Computed values

1. PdPtS2 [Pmmm]: DFT (r2SCAN) shear modulus 28 GPa, E-modulus 79 GPa
2. D019 WIr3: DFT (r2SCAN) shear modulus 209 GPa, E-modulus 531 GPa
3. VMnB8 [P2/m]: DFT (r2SCAN) shear modulus 258 GPa, E-modulus 579 GPa
4. cubic perovskite rubidium tantalate: DFT (r2SCAN) shear modulus 138.2 GPa, E-modulus 339 GPa
5. GdRh3C [Pm-3m]: DFT (r2SCAN) shear modulus 76 GPa, E-modulus 203 GPa
6. ZrNb3 [Fm-3m]: DFT (PBE) shear modulus 18 GPa, E-modulus 53 GPa [experiment: Nb0.75Zr0.25 (alloy): Young's modulus = 77.2 GPa (polycrystal, 77 K, 0.25 mm wire)]
7. Ba3Tb8C4Cl14 [P-3]: r2SCAN+rVV10 shear modulus 13.4 GPa, E-modulus 34.5 GPa
8. Heusler Rh2CuSn: DFT (r2SCAN) shear modulus 72 GPa, E-modulus 194 GPa
9. Ni2ZnB [C2/m]: DFT (r2SCAN) shear modulus 75 GPa, E-modulus 199 GPa
10. carbon monofluoride [P-3m1]: r2SCAN+rVV10 shear modulus 62 GPa, E-modulus 151 GPa
11. Ba2BeBiN [P21/m], without spin polarization: r2SCAN+rVV10 shear modulus 7.6 GPa, E-modulus 20.5 GPa
12. barium magnesium orthosilicate [P63]: DFT (r2SCAN) shear modulus 34 GPa, E-modulus 89 GPa
13. LiIrAl2 [Fm-3m]: DFT (r2SCAN) shear modulus 68 GPa, E-modulus 177 GPa
14. TlCuHfS3 [Cmcm]: r2SCAN+rVV10 shear modulus 32 GPa, E-modulus 79 GPa
15. Rb2Na4O3 [P-3m1]: r2SCAN+rVV10 shear modulus 14 GPa, E-modulus 35 GPa
16. Mo5GeB2 [I4/mcm]: DFT (r2SCAN) shear modulus 135 GPa, E-modulus 347 GPa